Compound, Symmetry, System, Theory, Remark, Result
hexagonal CaOHCl, "P6₃mc, hexagonal", "N at the O position (N_O), at the defect's most favorable μ limit", r²SCAN with HSE06 band edges, -, formation energy with Fermi level in mid gap 3.64 eV
triclinic Pb₂B₂O₅, "P1, triclinic", p-type conduction, r²SCAN + SOC, "The holes are so heavy that they may hop rather than move in bands, which the calculation assumes", highest power factor over relaxation time (300 K) 5.5 ×10¹⁰ W/(m K² s); highest power factor over relaxation time (600 K) 4.8 ×10¹⁰ W/(m K² s); highest power factor over relaxation time (900 K) 4.7 ×10¹⁰ W/(m K² s)
monoclinic Ti₂Bi₂O₇, "C2/m, monoclinic", -, DFT (PBEsol), -, transverse speed of sound in a polycrystal 1.890 km/s; elastic Debye temperature 257.0 K
HfO₂ (001) [Pbca]/trirutile-type Bi₂MgO₆ (100) junction, -, -, r²SCAN+rVV10 with HSE06 band edges, -, valence offset (film less substrate) -0.195 eV; conduction offset (film less substrate) 4.75 eV